First-principles data

PET-OMAD-S (machine-learned potential) run on tetragonal SnSiO₄ (space group P4̄2₁m, no. 113) finished: unit-cell volume = 118.6 Å³, number of formula units Z = 2
r2SCAN run on tetragonal InPd₁₄Cr (space group P4/mmm, no. 123) finished: unit-cell volume = 242.1 Å³, number of atoms in the cell = 16
r2SCAN run on orthorhombic SnZrS₃ (space group Pnma, no. 62) finished: unit-cell volume = 499.6 Å³, number of atoms in the cell = 20
PBEsol run on orthorhombic InNi₂Y (space group Pmma, no. 51) finished: conventional cell volume = 137.7 Å³, number of atoms in the cell = 8
r2SCAN+rVV10 run on trigonal AlNiAsSe (space group P3̄m1, no. 164) finished: volume of the unit cell (Z = 2) = 148.4 Å³, volume per atom = 18.55 Å³
r2SCAN+rVV10 run on tetragonal TiK₂BrCl₅ (space group I4mm, no. 107) finished: cell volume (18 atoms) = 470.3 Å³
r2SCAN run on monoclinic Al₂GaInP₃As (space group Cm, no. 8) finished: unit-cell volume (16 atoms) = 355.8 Å³
PET-OMAD-S (machine-learned potential) run on BaAgGa3 (space group I4mm) finished: cell volume V = 222.3 Å³, number of formula units Z = 2
r2SCAN run on orthorhombic Ru₂MgCeB₈ (space group Amm2, no. 38) finished: conventional cell volume = 239.8 Å³, number of formula units Z = 2
LDA run on chalcopyrite CdSiSb₂ finished: cell volume (16 atoms) = 459.0 Å³, volume per atom = 28.69 Å³
r2SCAN run on trigonal Hg₄SSeTe₂ (space group P3m1, no. 156) finished: volume of the conventional unit cell = 507.0 Å³, number of formula units Z = 2
HSE06 run on tetragonal Be₃ZnSe₄ (space group P4̄m2, no. 115) finished: conventional cell volume (Z = 1) = 147.8 Å³